| Formula | Symmetry | System | Theory | Result |
|---|---|---|---|---|
| Cu2ZnSnSe3S | Cm, no. 8 | - | r2SCAN | quadrupole coupling size (Zn) 2.37 MHz; highest NQR line (Zn) 0.711 MHz; field gradient Vzz (Sn) 1.87 ×10²¹ V/m²; field gradient's asymmetry (Sn) 0.70; field gradient Vzz (S) 9.98 ×10²¹ V/m²; field gradient's asymmetry (S) 0.39 |
| potassium platinum carbide K2PtC2 | P-3m1, no. 164 | negative charge carriers (e⁻) | HSE06 with spin–orbit coupling | Seebeck coefficient at 900 K (doping 1e+18 per cm³) -615 μV/K; Seebeck coefficient at 900 K (doping 1e+19 per cm³) -424 μV/K; Seebeck coefficient at 900 K (doping 1e+20 per cm³) -233 μV/K; Seebeck coefficient at 900 K (doping 1e+21 per cm³) -78 μV/K |
| Mg3ZrAu2 intermetallic | Pmc21, no. 26 | - | r2SCAN | elastic constant (C44) 22.3 GPa; elastic constant (C55) 23.4 GPa; elastic constant (C66) 35.6 GPa |
| Ba2Lu(BO3)2Cl | P21/m, no. 11 | - | r2SCAN | electron density of states mass 1.4 m_e; effective density of conduction states at 300 K 4.2e+19 per cm³; distance to the next conduction band 0.01 eV; hole mass 3.8 m_e; hole density of states mass 4.9 m_e; effective density of valence states at 300 K 2.7e+20 per cm³ |